DFT results

Within r²SCAN, Sr2Au4AlGe3 [P-4m2] is found to have a mean Bader basin volume (Sr) of 18.7 Å³, a mean Bader basin volume (Au) of 27.0 Å³, a mean Bader basin volume (Al) of 10.3 Å³ and a mean Bader basin volume (Ge) of 19.1 Å³.

Within r²SCAN, YAlSn [Cmcm] is found to have a mean Bader basin volume (Y) of 17.3 Å³, a mean Bader basin volume (Al) of 19.1 Å³ and a mean Bader basin volume (Sn) of 34.4 Å³.

SrAu3Al3 [Pmmn] was studied in r²SCAN, where its mean Bader basin volume (Sr) equals 18.0 Å³, its mean Bader basin volume (Au) equals 31.0 Å³ and its mean Bader basin volume (Al) equals 9.0 Å³.

Y2Ir3AuGe4 [P-4m2] was studied in r²SCAN, where its mean Bader basin volume (Y) equals 15.4 Å³, its mean Bader basin volume (Ir) equals 23.2 Å³, its mean Bader basin volume (Au) equals 21.3 Å³ and its mean Bader basin volume (Ge) equals 15.1 Å³.

Y5InGe2 [I4/mcm] was studied in r²SCAN, where its mean Bader basin volume (Y) equals 19.5 Å³, its mean Bader basin volume (In) equals 47.2 Å³ and its mean Bader basin volume (Ge) equals 33.2 Å³.

La2Al17 [R-3m] was studied in r²SCAN, where its mean Bader basin volume (La) equals 23.1 Å³ and its mean Bader basin volume (Al) equals 17.8 Å³.

Ta2CuAu [Pmm2] was studied in r²SCAN, where its mean Bader basin volume (Ta) equals 16.0 Å³, its mean Bader basin volume (Cu) equals 13.2 Å³ and its mean Bader basin volume (Au) equals 20.0 Å³.

NbRh2Pt [P4/mmm] was studied in r²SCAN, where its mean Bader basin volume (Nb) equals 11.8 Å³, its mean Bader basin volume (Rh) equals 15.0 Å³ and its mean Bader basin volume (Pt) equals 17.4 Å³.

Within r²SCAN, ZrAgIn [P-6m2] is found to have a mean Bader basin volume (Zr) of 17.3 Å³, a mean Bader basin volume (Ag) of 22.0 Å³ and a mean Bader basin volume (In) of 22.6 Å³.

NaFe4Mo5O20 [P-1] was studied in r2SCAN+U, where its mean Bader basin volume (Na) equals 8.8 Å³, its mean Bader basin volume (Fe) equals 9.0 Å³, its mean Bader basin volume (Mo) equals 11.1 Å³ and its mean Bader basin volume (O) equals 16.3 Å³.

Within r²SCAN, ScCoP [Pnma] is found to have a mean Bader basin volume (Sc) of 10.0 Å³, a mean Bader basin volume (Co) of 12.7 Å³ and a mean Bader basin volume (P) of 18.3 Å³.

Within r²SCAN, CaAl12O19 [P63mc] is found to have a mean Bader basin volume (Ca) of 12.4 Å³, a mean Bader basin volume (Al) of 3.2 Å³ and a mean Bader basin volume (O) of 12.7 Å³.